First-principles data

CaLaRhAu in Amm2 / DFT (r2SCAN) / max. NQR freq. (La) 2.48 MHz / V_zz at the Rh nucleus -6.80 ×10²¹ V/m² / rhodium electric field gradient (EFG) asymmetry parameter 0.55
BiMg2AlO6 in R3, electrons / r2SCAN+SOC / Seebeck coefficient at 900 K and a carrier concentration of 1e+18 cm⁻³ -542 μV K⁻¹ / Seebeck coefficient at 900 K and a carrier concentration of 1e+19 cm⁻³ -346 μV K⁻¹ / Seebeck coefficient at 900 K and a carrier concentration of 1e+20 cm⁻³ -165 μV K⁻¹ / Seebeck coefficient at 900 K and a carrier concentration of 1e+21 cm⁻³ -51 μV K⁻¹
Cd4TeSe3 in R3m, Co on Cd's site, site 3a at 0 0 0, in the growth that favours it most / r2SCAN+rVV10 with HSE06 band edges / defect formation energy of the +1 charge state for E_F at the valence band edge 0.24 eV / defect formation energy of the 0 charge state for E_F at the valence band edge 0.15 eV / defect formation energy of the -1 charge state for E_F at the valence band edge 1.48 eV
SrAg2GeS4 in I222 / DFT (LDA) / lowest zone-center optical phonon frequency (negative if imaginary) 46.49 cm^-1
HfIrCu2 in P4/mmm, using the HfIrRh2 cell parameters / hybrid DFT (HSE06) / calculated band gap 0.0 eV
DyMgIn in P-62m, holes / hybrid DFT (HSE06) / Seebeck coefficient at 900 K and a carrier concentration of 1e+18 cm⁻³ -26 μV K⁻¹ / Seebeck coefficient at 900 K and a carrier concentration of 1e+19 cm⁻³ -26 μV K⁻¹ / Seebeck coefficient at 900 K and a carrier concentration of 1e+20 cm⁻³ -24 μV K⁻¹ / Seebeck coefficient at 900 K and a carrier concentration of 1e+21 cm⁻³ 28 μV K⁻¹
ordered RuCoCuAl0.5Ga0.5 in P4mm, SL with (m, n) = (1, 1) / PET-OMat-S (machine-learned potential) / Voigt–Reuss–Hill shear modulus 61.94 GPa / VRH Young's modulus 166.0 GPa / second-order elastic constant C11 189.9 GPa / second-order elastic constant C12 159.9 GPa / second-order elastic constant C13 158.5 GPa / second-order elastic constant C33 230.2 GPa
Ca2Ir2Si in C2/c / r2SCAN+SOC (remark: The undoped crystal's own electrons and holes change the coefficient by 10 μV/K or more up to 10²¹ per cm³ at 300 K, up to 10²¹ at 600 K and up to 10²¹ at 900 K, and the second set's often at heavier doping and lower temperature too. Those values, of which some even have their sign reversed, hang on the overlap, and on giving electrons and holes the same relaxation time. HSE06 gives these bands no gap) / Seebeck coefficient S of the undoped material at room temperature along the principal axis of lowest conductivity -6 μV K⁻¹ / Seebeck coefficient S of the undoped material at 600 K along the principal axis of lowest conductivity -8 μV K⁻¹ / Seebeck coefficient S of the undoped material at 900 K along the principal axis of lowest conductivity -4 μV K⁻¹
Sc3Zn2Ga (11-20) in P-3m1, 4.7 Å slab / hybrid DFT (HSE06) / calculated band gap 0.0 eV
Rb3CaCu2F9 in P-3m1 / hybrid DFT (HSE06) / calculated E_g^dir 3.43 eV
MgFe(SeO4)2 in I-4m2 / r2SCAN+U / E_hull 132 meV per atom / mass density 4.34 g cm⁻³
Fe3Pt4Cu in P4/mmm / DFT (r2SCAN) / average volume per atom 14 A^3/atom